DFT results

crystal, symmetry, method, remark, result
GaAl2N3, P63mc, DFT (PBE), -, unit cell volume (Z = 2) 132.4 Å³
zinc-blende ZnS, -, PBEsol+D3(BJ), -, unit cell volume (8 atoms) 149.4 Å³; volume per atom 18.67 Å³
Rh3Cu, P4/mmm, MACE-MPA-0 (machine-learned potential), -, unit cell volume 54.65 Å³; number of formula units Z 1
AuInSiSe4, C2/c, r²SCAN+rVV10, -, unit cell volume 751.2 Å³; number of formula units Z 4; volume per atom 26.83 Å³
spinel MnFe2O4, Fd-3m, r²SCAN+U, -, unit cell volume 621.0 Å³; number of atoms in the cell 56
ZnLa2O4, I4/mmm, PET-MAD-S 1.6 (machine-learned potential), -, unit cell volume (Z = 2) 191.5 Å³
Ni6GeSi, P4/mmm, DFT (r2SCAN), -, unit cell volume 85.92 Å³; number of formula units Z 1; volume per atom 10.74 Å³
Ta6Au2C3, P-3m1, DFT (r2SCAN), -, unit cell volume 319.0 Å³; number of formula units Z 2
Cr2InTaO6, R3, PET-OMat-S (machine-learned potential), -, unit cell volume (hexagonal axes) 367.0 Å³; number of formula units Z 3
CeNi4Si, Cmmm, DFT (r2SCAN), -, unit cell volume 162.2 Å³; number of atoms in the cell 12
Sr2ZrSnO6, P4/mmm, PET-OMat-S (machine-learned potential), -, unit cell volume (10 atoms) 142.3 Å³
Zr6PtPd, I4/mmm, DFT (r2SCAN), -, unit cell volume (Z = 2) 330.7 Å³; volume per atom 20.67 Å³
Na5Bi2H, C2/m, DFT (r2SCAN), -, unit cell volume 423.5 Å³; number of formula units Z 2; volume per atom 26.47 Å³
HgAu2F8, P4/mcc, DFT (r2SCAN), -, unit cell volume 350.0 Å³; number of atoms in the cell 22
Zr4Co7Ge6, Im-3m, DFT (LDA), -, unit cell volume 459.4 Å³; number of formula units Z 2; volume per atom 13.51 Å³
MgCd2Se3, Cc, hybrid DFT (HSE06), -, unit cell volume (Z = 4) 673.3 Å³; volume per atom 28.05 Å³
Pb3ZrSn2O9, Pmm2, DFT (PBEsol), -, unit cell volume 209.3 Å³; number of formula units Z 1
NaBa2Cu3S5, C2/m, DFT (r2SCAN), -, unit cell volume (44 atoms) 937.2 Å³
Nb6SnSb, Pm-3, DFT (PBE), -, unit cell volume (8 atoms) 149.5 Å³
Mg6LaTi, P4/mmm, DFT (r2SCAN), not the ground state, unit cell volume (Z = 1) 190.2 Å³
LiCu2F5, Cmcm, PET-OMat-S (machine-learned potential), -, unit cell volume (Z = 4) 400.7 Å³
BaSrNiSbO6, F-43m, DFT (LDA), -, unit cell volume (40 atoms) 476.4 Å³; volume per atom 11.91 Å³
TlGaSeTe, P3m1, PBE+D3(BJ), -, unit cell volume (16 atoms) 480.1 Å³; volume per atom 30.01 Å³
MgPt3O6, Cmmm, DFT (r2SCAN), -, unit cell volume 225.2 Å³; number of formula units Z 2; volume per atom 11.26 Å³